Simulation summary

- Li2SrSnTe4 (I-42m, tetragonal): r²SCAN+rVV10 net magnetic moment 0.00 μB/formula unit
- Na2LiTiCl6 (P-3m1, trigonal): DFT-PBEsol (remark: another spin order may be lower) magnetic moment per formula unit 1.0 μB
- monoclinic FeNbO4 (P2/c, monoclinic): DFT-PBE magnetic moment 0.00 μB/formula unit
- C4H12Br4CuN2 (C2/c): HISS (remark: other calculations of this phase find no net moment) magnetic moment per formula unit 1.00 μB
- Cs3CdH5 (I4/mcm, tetragonal): r²SCAN+rVV10 total magnetic moment 0.00 μB/formula unit
- NiPt3S4 (Cmmm, orthorhombic): DFT-r2SCAN total magnetic moment 0.00 μB/formula unit
- SrAgCrTe3 (P2_1/m, monoclinic): BEEF-vdW (remark: other calculations of this phase find no net moment) magnetic moment 3.0 μB/formula unit
- MnAs2O4 (P4_2/mbc, tetragonal): DFT-r2SCAN magnetic moment per formula unit 0.00 μB
- VSn4S10 (C2/m, monoclinic): PBE+D3(BJ) (remark: another spin order may be lower) net magnetic moment 1.00 μB/formula unit
- CaCo(SO4)2 (C2/m, monoclinic): r²SCAN+U magnetic moment 0.00 μB per formula unit
- FeNi2Se4 (C2/m, monoclinic): DFT-PBEsol (remark: doubtful: it relaxed to a cell whose proportions differ from the given one's by over 8%) total spin moment 0.64 μB/formula unit
- SmSF (R-3m, rhombohedral): DFT-r2SCAN (remark: another spin order may be lower) magnetic moment 5.00 μB per formula unit